First-principles data

* Ac2GeO5 (space group Pnma, #62): DFT-r2SCAN net moment 0.00 μB/formula unit
* Bi2Be2O5 (space group C2/c, #15): DFT-r2SCAN total magnetization 0.00 μB per formula unit
* CuAuSe (space group Pnma, #62): r²SCAN+rVV10 total spin moment 0.00 μB/formula unit
* Tm5In3 (space group P63/mcm): DFT-r2SCAN (remark: 4f moments left out) magnetic moment 0.00 μB per formula unit